With r2SCAN+rVV10, we obtain for monoclinic HfSe4V (P2/m, monoclinic) a net magnetic moment of 1.17 μB per formula unit.

Calculations on monoclinic CrF7O2Tc2 (C2/c, monoclinic) with r2SCAN+U yield a net magnetisation per formula unit of 0.00 Bohr magnetons.

Calculations on trigonal SeTl2 (P-3m1, trigonal) with vdW-DF-cx yield a net magnetic moment of 0.00 μB per formula unit.

Calculations on Ni4BiSb3 (Pmm2) with r²SCAN yield a total magnetic moment of 0.00 μB/formula unit.

With r2SCAN+rVV10, we obtain for trigonal Ge2PbTe3 (P3m1, trigonal) a magnetic moment of 0.00 μB/formula unit.

Calculations on rhombohedral BiFeO3 (R3c, rhombohedral) with r2SCANh yield a net moment of 0.00 μB/formula unit.

Calculations on monoclinic B7H29Mg4 (C2, monoclinic) with r²SCAN yield a magnetic moment of 0.00 μB/formula unit.

Calculations on YFe (R-3m) with r2SCAN+rVV10 yield a magnetic moment of 1.5 μB/formula unit.

With r²SCAN, we obtain for tetragonal H6NaTcZr (P4/nmm, tetragonal) a magnetic moment of 0.00 μB/formula unit.

Calculations on orthorhombic BaNd2O4 (Cmcm, orthorhombic) with PBEsol (remark: another spin order may be lower) yield a magnetic moment of 6.00 μB/formula unit.

Calculations on NaFeHfTe4 (Cm) with r²SCAN (remark: doubtful; another spin order may be lower) yield a magnetic moment of 3.08 μB/formula unit.

Calculations on rhombohedral Fe3Zn (R-3m, rhombohedral) with PBEsol (remark: another spin order may be lower) yield a net magnetic moment of 6.84 μB per formula unit.

Calculations on monoclinic Br2I4Mg2Mn (C2/m, monoclinic) with rVV10 (remark: another spin order may be lower) yield a magnetic moment of 5.00 μB per formula unit.

With r²SCAN, we obtain for CuVTiO4 (C2/m) a magnetic moment of 0.00 μB/formula unit.

Calculations on cubic BiO8Sr6 (Fm-3m, cubic) with r²SCAN (remark: the magnetic order is undecided) yield a net magnetisation per formula unit of 0.62 Bohr magnetons.

With r2SCAN+rVV10, we obtain for monoclinic CrN2Sc (C2/m, monoclinic) a total spin moment per formula unit of 0.00 μB.

With PBEsol, we obtain for tetragonal Mn5Sc4W (P4/mmm, tetragonal) (remark: another spin order may be lower) a total spin moment of 5.13 μB per formula unit.

Calculations on calcite-type AlBO3 with HSEsol yield a total spin moment of 0.00 μB/formula unit.

With PBE, we obtain for monoclinic I4LiTl (C2, monoclinic) a total spin moment per formula unit of 0.00 μB.

Calculations on tetragonal CoMn (P4/mmm, tetragonal) with PBEsol yield a total magnetic moment per formula unit of 0.00 μB.

Calculations on tetragonal ErFeZn2 (P4/nmm, tetragonal) with r²SCAN (remark: 4f moments left out) yield a total magnetic moment of 1.87 μB/formula unit.

Calculations on rhombohedral C8Ga4Sn3Ti12 (R3m, rhombohedral) with PBEsol yield a net magnetic moment of 0.00 μB per formula unit.

Calculations on rhombohedral CrF6NaNi (R3, rhombohedral) with PBE yield a total magnetic moment per formula unit of 0.00 μB.

With r2SCAN+rVV10, we obtain for CuZn2O3 (I-4m2) (remark: another spin order may be lower) a total spin moment of 1.00 μB per formula unit.

With HSE06, we obtain for BiAlO3 (R-3) a magnetic moment per formula unit of 0.00 μB.

With r2SCAN+rVV10, we obtain for tetragonal NiO6Sr2Te (I4/m, tetragonal) (remark: not the ground state) a magnetic moment of 2.0 μB/formula unit.

Calculations on monoclinic Fe2IrPd2Pt2 (C2/m, monoclinic) with r²SCAN yield a total spin moment of 8.66 μB per formula unit.

Calculations on tetragonal CrPd6Y (P4/mmm, tetragonal) with LDA (remark: not the ground state) yield a net magnetisation per formula unit of 2.20 Bohr magnetons.

With mBEEF, we obtain for orthorhombic MnO6PdPt2 (Cmmm, orthorhombic) (remark: not the ground state) a total magnetic moment of 4.99 μB per formula unit.

Calculations on LiAuO2 (Pmna) with PBE yield a net moment of 0.00 μB/formula unit.

With r²SCAN, we obtain for monoclinic AlKO8Ti3 (Cm, monoclinic) a net magnetic moment of 0.00 μB per formula unit.

Calculations on hexagonal CoPd3 (P63/mmc, hexagonal) with LDA yield a net moment per formula unit of 3.11 μB.